Calculated properties

Calculations on Mg4Te3Se (Pm-3m) with DFT (LDA) (remark: doubtful: it includes the strain energy of another functional's geometry) yield a ΔE_mix vs. Fm-3m MgSe and Fm-3m MgTe of 38.15 meV per atom.